Sc₂S₃ (Pnma, #62) (evaluated at temperature T = 600 K) was studied in DFT (r2SCAN), where its median mean free path of heat-carrying phonons equals 3.4 nm, its median group speed of heat-conducting phonon modes equals 2.9 km/s and its median lifetime of heat-carrying phonons equals 1.2 ps.

type-I clathrate Si (Pm3̄n, #223) (evaluated at temperature T = 300 K) was studied in DFT (r2SCAN), where its median mean free path of heat-carrying phonons equals 860 nm, its median group speed of heat-conducting phonon modes equals 4.5 km/s and its median lifetime of heat-carrying phonons equals 160 ps.